Computed values

YSeS (P4/nmm, No. 129) by r²SCAN+rVV10 -> unit-cell volume 126.7 Å³, number of atoms in the cell 6, volume per atom 21.12 Å³
C10H6Cu2N4 (C2/c, No. 15) by r²SCAN+rVV10 -> unit-cell volume 983.8 Å³, number of formula units Z 4
MnAlSi (P4/mmm, No. 123) by r2SCAN -> unit-cell volume 71.40 Å³, number of formula units Z 2
GaMn (Pm-3m, No. 221) by PBEsol (remark: not the ground state) -> unit-cell volume (Z = 1) 26.50 Å³, volume per atom 13.25 Å³
CsBiF6 (cesium hexafluorobismuthate) (R-3, No. 148) by SevenNet-0 (machine-learned potential) -> unit-cell volume (hexagonal axes) 498.2 Å³, number of formula units Z 3
Sn2GeC5 (P3m1, No. 156) by r²SCAN+rVV10 -> unit-cell volume (16 atoms) 202.3 Å³, volume per atom 12.65 Å³
Hf3Nb2Ga3 (P6_3/mcm, No. 193) by r2SCAN -> unit-cell volume (Z = 2) 293.9 Å³, volume per atom 18.37 Å³
In4AlP5 (R3m) by BLYP+D3(BJ) -> unit-cell volume (hexagonal axes) 747.7 Å³, number of atoms in the cell 30, volume per atom 24.92 Å³
Hf6Co4Si3Ge3 (Amm2, No. 38) by SevenNet-0 (machine-learned potential) -> unit-cell volume 501.1 Å³, number of formula units Z 2, volume per atom 15.66 Å³
PtCo3SiGe3 (Pm, No. 6) by MACE-MPA-0 (machine-learned potential) -> unit-cell volume 109.8 Å³, number of formula units Z 1
PbInCl3 (R3c, No. 161) by r2SCAN -> unit-cell volume (hexagonal axes, 30 atoms) 950.4 Å³, volume per atom 31.68 Å³
SnGe2SeTe2 (P3m1, No. 156) by PET-MAD-S 1.6 (machine-learned potential) -> unit-cell volume (6 atoms) 169.7 Å³
Mo3WSSe7 (Pm) by rVV10 -> unit-cell volume 252.1 Å³, number of formula units Z 1
Ti5MoN6 (C2/m, No. 12) by r2SCAN -> unit-cell volume (24 atoms) 230.8 Å³, volume per atom 9.618 Å³
Pd3Ag (I4/mmm, No. 139) by HISS -> unit-cell volume 124.8 Å³, number of atoms in the cell 8
MnVO3 (P-1) by r²SCANh -> unit-cell volume 104.5 Å³, number of formula units Z 2
CsTaS3 (P6_3/mmc, No. 194) by r2SCAN -> unit-cell volume (10 atoms) 282.8 Å³, volume per atom 28.28 Å³
HfNb3N4 (Cm, No. 8) by r2SCAN -> unit-cell volume 173.7 Å³, number of atoms in the cell 16
ScHfRh2 (Fm-3m, No. 225) by r2SCAN -> unit-cell volume (Z = 4) 270.6 Å³
BaHOCl (P6_3mc, No. 186) by optPBE-vdW -> unit-cell volume (8 atoms) 178.1 Å³
MnAu9Ni2 (P4/mmm, No. 123) by PBEsol -> unit-cell volume (Z = 1) 188.5 Å³
SnSi5 (P3m1, No. 156) by PET-OMAD-S (machine-learned potential) -> unit-cell volume (Z = 1) 132.9 Å³, volume per atom 22.14 Å³
Ru (Fm-3m) by EAM (force field) -> unit-cell volume (4 atoms) 57.25 Å³
Fe3Co (P2_1/m, No. 11) by r2SCAN -> unit-cell volume (Z = 2) 92.00 Å³
NbOs2 (P63/mmc) by r2SCAN -> unit-cell volume 91.38 Å³, number of formula units Z 2
CsHgBrI2 (P2_1/m, No. 11) by HSE06 -> unit-cell volume (Z = 2) 513.5 Å³
CeY3S6 (P2_1/m, No. 11) by PBEsol -> unit-cell volume 454.8 Å³, number of atoms in the cell 20
CaAl2P2 (P63/mmc) by r2SCAN -> unit-cell volume (10 atoms) 213.4 Å³
BaCa (Pm-3m) by PET-OMat-S (machine-learned potential) -> unit-cell volume 106.5 Å³, number of atoms in the cell 2
LuAg2 (I4/mmm) by r²SCAN+rVV10 -> unit-cell volume 118.2 Å³, number of formula units Z 2
Cu3BiSe4 (P-43m) by PET-OMat-S (machine-learned potential) -> unit-cell volume (Z = 1) 191.5 Å³
PdRuF6 (R-3, No. 148) by r2SCAN -> unit-cell volume (hexagonal axes, 24 atoms) 310.9 Å³, volume per atom 12.95 Å³